First-principles data

When Ni4Be4P (R3m, rhombohedral) is calculated with phonons alone in r2SCAN, at 300 K, the electron mean free path λ at 300 K (r2SCAN) is 11.2 nm. We ran phonons alone in r2SCAN, at 300 K on K2Na2Ta3WO12 (R3m, rhombohedral) and found that its electron mean free path λ at 300 K (r2SCAN) is 7.6 nm.